Computed values

When Cu$_3$Al(001) with a Mo$_2$N(100) overlayer is calculated with r²SCAN+rVV10, the work of separation per unit area is 2.94 J/m2, the shortest nearest-neighbor distance across the interface is 2.19 Å and the work function of Mo$_2$N minus that of Cu$_3$Al is -0.69 eV.

When InCaKCl$_6$ (P$\bar{3}$1c, no. 163) is calculated with r²SCAN+rVV10, the energy separation between the two highest valence bands is 0.00 eV.

We ran DFT (r2SCAN) on Tl$_2$SeO$_4$ (thallium(I) selenate) (P2$_1$2$_1$2$_1$, no. 19) and found that its incompressibility is 25 GPa.

When ZrTiGeSi3 (C2) is calculated with DFT (r2SCAN), the volume is 15.8 Å^3/atom.

We ran HSE06+SOC on electron carriers in chalcopyrite silver aluminum disulfide (I$\bar{4}$2d, no. 122) and found that its thermopower at 900 K for a doping level of 1e+18 cm⁻³ is -456 μV/K, its thermopower at 900 K for a doping level of 1e+19 cm⁻³ is -262 μV/K and its thermopower at 900 K for a doping level of 1e+20 cm⁻³ is -101 μV/K.

We ran DFT (r2SCAN) on NiCrSb$_2$ (P$\bar{3}$m1, no. 164) and found that its real dielectric function ε$_1$(633 nm) is -1.8 and its imaginary part of the dielectric function at 633 nm is 19.

We ran DFT (r2SCAN) on Ca2Pd4CuSb3 (P-4m2) (remark: metallic, and in good metals electrons carry most of the heat) and found that its Pugh's ratio B/G is 5.61, its longitudinal wave velocity is 3.91 km/s, its shear-wave speed c$_s$ is 1.48 km/s, its mean acoustic wave velocity is 1.68 km/s, its Debye temperature is 181 K and its minimum lattice thermal conductivity is 0.50 W/m·K.

We ran DFT (r2SCAN) on RuInSbO$_6$ (P4$_2$nm, no. 102) and found that its Ru–O nearest-neighbor distance is 1.97 Å, its Sb–O nearest-neighbor distance is 1.99 Å and its In–O nearest-neighbor distance is 2.10 Å.

When amorphous zirconium silicon strontium oxide (Zr$_{0.6}$Si$_{0.27}$Sr$_{0.13}$O$_{1.87}$) is calculated with r²SCAN+rVV10 (remark: a learned potential made the glass), the average Born effective charge of O is -2.26 e, the average Born effective charge of Si is 3.47 e, the average Born effective charge of Sr is 2.62 e and the average Born effective charge of Zr is 4.95 e.

We ran DFT (r2SCAN) on Zn$_8$MoTa$_3$ (P3m1, no. 156) and found that its Ta 5d electron count per atom (filled states) is 4.6, its mean energy of the filled tantalum 5d states measured from the Fermi level is -1.77 eV, its Mo 4d electron count per atom (filled states) is 5.8, its mean energy of the filled molybdenum 4d states measured from the Fermi level is -1.72 eV, its Zn 3d electron count per atom (filled states) is 9.9 and its mean energy of the filled zinc 3d states measured from the Fermi level is -7.59 eV.

When Zn$_5$S$_2$Se$_2$Te (R3m, no. 160) (+3% biaxial strain in the (10-10) plane, other dimensions held) is calculated with hybrid DFT (HSE06), the calculated bandgap is 0.90 eV.

We ran DFT (r2SCAN) on InRu$_5$Y$_2$B$_2$ (P4/mbm, no. 127) and found that its ratio of absorption cross-section to particle volume for a small sphere suspended in water at wavelengths of 400 to 700 nm is 15 μm²/μm³ and its ratio of absorption cross-section to particle volume for a small sphere suspended in water at wavelengths of 700 to 1350 nm is 5.8 μm²/μm³.

We ran r²SCAN+rVV10 on SnSc$_4$SbTe$_2$ (P2/m, no. 10) and found that its C11 is 120 GPa, its C12 is 37.1 GPa, its C13 is 47.6 GPa, its C22 is 119 GPa, its C23 is 48.2 GPa and its C33 is 106 GPa.

We ran r²SCAN shifted to the HSE06 gap+SOC on Tl$_3$K$_5$O (Cmcm, no. 63) and found that its refractive index along the a axis at 589 nm is 2.81, its RI at 589 nm (along b) is 2.85 and its refractive index n in the crystallographic c direction at λ = 589 nm is 2.66.

When RhFeTi$_2$Sb$_2$ (R3m, no. 160) is calculated with DFT (r2SCAN), the magnitude of the Fe spin magnetic moment with spin-orbit coupling is 1.93 Bohr magnetons.

We ran hybrid DFT (HSE06) on GdFrO$_2$ (P6$_3$/mmc, no. 194) and found that its calculated bandgap is 3.97 eV.